Compound, Symmetry, Method, Average electronic dielectric constant
CdAlBiTe, R3m, r2SCAN+rVV10 and r2SCAN, 11.45
AgBaPS4, I-4, r2SCAN+rVV10 and r2SCAN, 4.60